Task: estimate the HSE06 with spin-orbit coupling where it matters, at 300 K result for orthorhombic silver tantalate.
Answer: electron density-of-states effective mass (HSE06) 0.99 m0

Task: estimate the HSE06 with spin-orbit coupling where it matters, at 300 K result for BaAg2SnS4 in No. 23.
Answer: electron density-of-states effective mass (HSE06) 0.32 m0